First-principles data

DFT (PBEsol) gives Ga2AlP2N (Cm) a mean distance between the nitrogen site and the 4 closest atoms of 2.005 Å.